formula & space group & theory & resistivity times mean free path along worst axis [×10⁻¹⁶ Ω m²] \\
\hline
orthorhombic SnCuZr & No. 62 & r2SCAN meta-GGA & 29.4 \\